DFT results

[the study of a defect in HSE06 (with r2SCAN's lattice and size correction)] ordered CdSn0.5Si0.5P2 in I-4, substitutional Ti impurity at the Sn site: defect acceptor ionization energy EA − EV calculated with HSE06 = 1.16 eV, HSE06 energy separation between the deepest defect level and the nearest band edge = 0.81 eV